First-principles data

Task: estimate the r²SCAN+rVV10 result for monoclinic Ba2CaGa2As4 (C2/m) (evaluated at temperature T = 600 K).
Answer: median speed of heat-carrying phonons along the highest-κ direction 1.4 km s⁻¹ and median relaxation time of heat-carrying phonons along the highest-κ direction 3.8 ps

Task: estimate the DFT (r2SCAN) result for monoclinic Bi2MgS4 (C2/m) (evaluated at temperature T = 300 K).
Answer: median speed of heat-carrying phonons along the highest-κ direction 1.5 km s⁻¹ and median relaxation time of heat-carrying phonons along the highest-κ direction 7.2 ps

Task: estimate the DFT (r2SCAN) result for orthorhombic Mg2RhIrO8 (Cmmm) (evaluated at temperature T = 300 K).
Answer: median heat-carrier speed in the least thermally conductive direction 2.4 km s⁻¹ and median relaxation time of heat-carrying phonons along the lowest-κ direction 17 ps

Q: What does DFT (r2SCAN) give for orthorhombic BiAlO3 (Pcca) (evaluated at temperature T = 600 K)?
A: The median heat-carrier speed in the least thermally conductive direction is 1.5 km s⁻¹ and the median relaxation time of heat-carrying phonons along the lowest-κ direction is 5.6 ps.

Q: What does DFT (r2SCAN) give for BaRhIrO6 (P312) (at 600 K)?
A: The median heat-carrier speed in the least thermally conductive direction is 1.5 km s⁻¹ and the median relaxation time of heat-carrying phonons along the lowest-κ direction is 5.7 ps.

Q: What does DFT (r2SCAN) give for SrPb2O2Se (P21/m) (at 300 K)?
A: The median heat-carrier speed in the least thermally conductive direction is 0.84 km s⁻¹ and the median relaxation time of heat-carrying phonons along the lowest-κ direction is 9.6 ps.

Task: estimate the DFT (r2SCAN) result for CuTaO3 (C2/m) (at 300 K).
Answer: median heat-carrier speed in the least thermally conductive direction 1.1 km s⁻¹ and median relaxation time of heat-carrying phonons along the lowest-κ direction 19 ps

Q: What does r²SCAN+rVV10 give for monoclinic BaIn2P2 (P21/m) (evaluated at temperature T = 600 K)?
A: The median speed of heat-carrying phonons along the highest-κ direction is 1.4 km s⁻¹ and the median relaxation time of heat-carrying phonons along the highest-κ direction is 7.6 ps.

Q: What does r²SCAN+rVV10 give for trigonal ordered W0.5Mo0.5TeSe (P3m1) (evaluated at temperature T = 300 K)?
A: The median speed of heat-carrying phonons along the highest-κ direction is 2.1 km s⁻¹ and the median relaxation time of heat-carrying phonons along the highest-κ direction is 40 ps.

Q: What does DFT (r2SCAN) give for hexagonal Nd3AgSiS7 (P63) (evaluated at temperature T = 600 K)?
A: The median speed of heat-carrying phonons along the highest-κ direction is 1.8 km s⁻¹ and the median relaxation time of heat-carrying phonons along the highest-κ direction is 5.3 ps.

Q: What does DFT (r2SCAN) give for epsilon-TaN (P-62m) (evaluated at temperature T = 300 K)?
A: The median speed of heat-carrying phonons along the highest-κ direction is 1.5 km s⁻¹ and the median relaxation time of heat-carrying phonons along the highest-κ direction is 140 ps.

Task: estimate the DFT (r2SCAN) result for trigonal Yb3P6O6N8 (P-3) (evaluated at temperature T = 300 K).
Answer: median speed of heat-carrying phonons along the highest-κ direction 1.4 km s⁻¹ and median relaxation time of heat-carrying phonons along the highest-κ direction 1.2 ps

Task: estimate the r²SCAN+rVV10 result for ε-GaSe (evaluated at temperature T = 300 K).
Answer: median heat-carrier speed in the least thermally conductive direction 1.2 km s⁻¹ and median relaxation time of heat-carrying phonons along the lowest-κ direction 81 ps

Q: What does r²SCAN+rVV10 give for beta-ZrNBr (evaluated at temperature T = 600 K)?
A: The median speed of heat-carrying phonons along the highest-κ direction is 2.5 km s⁻¹ and the median relaxation time of heat-carrying phonons along the highest-κ direction is 7.1 ps.

Q: What does r²SCAN+rVV10 give for rhombohedral CrS2 (R3m) (evaluated at temperature T = 300 K)?
A: The median heat-carrier speed in the least thermally conductive direction is 1.4 km s⁻¹ and the median relaxation time of heat-carrying phonons along the lowest-κ direction is 63 ps.

Q: What does r²SCAN+rVV10 give for PtGe2Te2S2 (C2/m) (at 600 K)?
A: The median heat-carrier speed in the least thermally conductive direction is 1.1 km s⁻¹ and the median relaxation time of heat-carrying phonons along the lowest-κ direction is 45 ps.